Simulation summary

## Be2GeSiP4 (space group I-4)
HSE06 + SOC results
undoped Seebeck coefficient with scattering by density of states (900 K): -549 μV/K

## BiAuOS (space group C2/m)
HSE06 + SOC results
undoped Seebeck coefficient with scattering by density of states (300 K): -88 μV/K
undoped Seebeck coefficient with scattering by density of states (600 K): -83 μV/K
undoped Seebeck coefficient with scattering by density of states (900 K): -79 μV/K

## GaAl2Te3 (gallium aluminum telluride) (space group C2/m)
HSE06 + SOC results
undoped Seebeck coefficient with scattering by density of states (900 K): 85 μV/K

## zirconium disulphide (ZrS2) (space group P63mc)
r2SCAN + SOC results
remark: The undoped crystal's own electrons and holes change the coefficient by 10 μV/K or more up to 10¹⁸ per cm³ at 900 K, and the second set's often at heavier doping and lower temperature too. Those values hang on the gap, and on giving electrons and holes the same relaxation time. r2SCAN usually makes a gap too narrow. HSE06 gives these bands a gap of 1.77 eV
undoped Seebeck coefficient with scattering by density of states (600 K): 461 μV/K
undoped Seebeck coefficient with scattering by density of states (900 K): 296 μV/K

## CuBe2GaTe4 (copper beryllium gallium telluride) (space group I-42m)
HSE06 + SOC results
undoped Seebeck coefficient with scattering by density of states (900 K): -296 μV/K

## Y3AlC (space group Pm-3m)
r2SCAN + SOC results
remark: The undoped crystal's own electrons and holes change the coefficient by 10 μV/K or more up to 10²⁰ per cm³ at 300 K, up to 10²¹ at 600 K and up to 10²¹ at 900 K, and the second set's often at heavier doping and lower temperature too. Those values, of which some even have their sign reversed, hang on the overlap, and on giving electrons and holes the same relaxation time. r2SCAN can close a real gap. HSE06 gives these bands no gap
undoped Seebeck coefficient with scattering by density of states (300 K): 7 μV/K
undoped Seebeck coefficient with scattering by density of states (600 K): -8 μV/K
undoped Seebeck coefficient with scattering by density of states (900 K): -27 μV/K

## CuMg14AlO16 (copper magnesium aluminum oxide) (space group P4/mmm)
r2SCAN + SOC results
remark: The undoped crystal's own electrons and holes change the coefficient by 10 μV/K or more up to 10¹⁹ per cm³ at 900 K, and the second set's often at heavier doping and lower temperature too. Those values, of which some even have their sign reversed, hang on the gap, and on giving electrons and holes the same relaxation time. r2SCAN usually makes a gap too narrow. HSE06 gives these bands a gap of 2.36 eV
undoped Seebeck coefficient with scattering by density of states (600 K): -790 μV/K
undoped Seebeck coefficient with scattering by density of states (900 K): -534 μV/K

## α-tungsten monocarbide
HSE06 + SOC results
undoped Seebeck coefficient with scattering by density of states (300 K): -6 μV/K
undoped Seebeck coefficient with scattering by density of states (600 K): -6 μV/K
undoped Seebeck coefficient with scattering by density of states (900 K): -2 μV/K

## lead sulphide (PbS) (space group Cmcm)
r2SCAN + SOC results
remark: The undoped crystal's own electrons and holes change the coefficient by 10 μV/K or more up to 10¹⁸ per cm³ at 900 K, and the second set's often at heavier doping and lower temperature too. Those values hang on the gap, and on giving electrons and holes the same relaxation time. r2SCAN usually makes a gap too narrow. HSE06 gives these bands a gap of 1.29 eV
undoped Seebeck coefficient with scattering by density of states (600 K): 198 μV/K
undoped Seebeck coefficient with scattering by density of states (900 K): 105 μV/K

## TmBi (space group Fm-3m)
r2SCAN + SOC results
remark: The undoped crystal's own electrons and holes change the coefficient by 10 μV/K or more up to 10²¹ per cm³ at 300 K, up to 10²¹ at 600 K and up to 10²¹ at 900 K, and the second set's often at heavier doping and lower temperature too. Those values, of which some even have their sign reversed, hang on the overlap, and on giving electrons and holes the same relaxation time. r2SCAN can close a real gap. In the DFT code and without spin-orbit coupling, HSE06 gives these bands no gap
undoped Seebeck coefficient with scattering by density of states (300 K): 1 μV/K
undoped Seebeck coefficient with scattering by density of states (600 K): 1 μV/K
undoped Seebeck coefficient with scattering by density of states (900 K): 2 μV/K

## CdZnSeS (space group P3m1)
r2SCAN + SOC results
remark: The undoped crystal's own electrons and holes change the coefficient by 10 μV/K or more up to 10¹⁸ per cm³ at 900 K, and the second set's often at heavier doping and lower temperature too. Those values hang on the gap, and on giving electrons and holes the same relaxation time. r2SCAN usually makes a gap too narrow. HSE06 gives these bands a gap of 1.53 eV
undoped Seebeck coefficient with scattering by density of states (600 K): -873 μV/K
undoped Seebeck coefficient with scattering by density of states (900 K): -588 μV/K

## half-Heusler MgCuSb (space group F-43m)
HSE06 + SOC results
undoped Seebeck coefficient with scattering by density of states (300 K): -1 μV/K
undoped Seebeck coefficient with scattering by density of states (600 K): -2 μV/K
undoped Seebeck coefficient with scattering by density of states (900 K): -2 μV/K

## Sc4OsCl4 (space group C2/c)
r2SCAN + SOC results
remark: The undoped crystal's own electrons and holes change the coefficient by 10 μV/K or more up to 10¹⁸ per cm³ at 600 K and up to 10²⁰ at 900 K, and the second set's often at heavier doping and lower temperature too. Those values hang on the gap, and on giving electrons and holes the same relaxation time. r2SCAN usually makes a gap too narrow. HSE06 gives these bands a gap of 1.30 eV
undoped Seebeck coefficient with scattering by density of states (600 K): 493 μV/K
undoped Seebeck coefficient with scattering by density of states (900 K): 398 μV/K

## Sr4Bi6O19 (strontium bismuth oxide) (space group I23)
HSE06 + SOC results
undoped Seebeck coefficient with scattering by density of states (900 K): -791 μV/K

## Y2AgP2O (space group C2/m)
r2SCAN + SOC results
remark: The undoped crystal's own electrons and holes change the coefficient by 10 μV/K or more up to 10¹⁹ per cm³ at 300 K, up to 10²⁰ at 600 K and up to 10²⁰ at 900 K, and the second set's often at heavier doping and lower temperature too. Those values, of which some even have their sign reversed, hang on the gap, and on giving electrons and holes the same relaxation time. r2SCAN usually makes a gap too narrow. HSE06 gives these bands a gap of 0.35 eV
undoped Seebeck coefficient with scattering by density of states (300 K): -122 μV/K
undoped Seebeck coefficient with scattering by density of states (600 K): -80 μV/K
undoped Seebeck coefficient with scattering by density of states (900 K): -66 μV/K

## LaPdAs (space group P63/mmc)
HSE06 + SOC results
undoped Seebeck coefficient with scattering by density of states (300 K): 101 μV/K
undoped Seebeck coefficient with scattering by density of states (600 K): 89 μV/K
undoped Seebeck coefficient with scattering by density of states (900 K): 69 μV/K